{"compound": "Ga2AlBN4", "space_group": "P-42m", "method": "DFT-PBEsol", "unit cell volume (Z = 1) [Å³]": 76.64, "volume per atom [Å³]": 9.581}
{"compound": "K2Ag2TiSe4", "space_group": "C222", "method": "DFT (r2SCAN)", "unit cell volume (18 atoms) [Å³]": 504.0}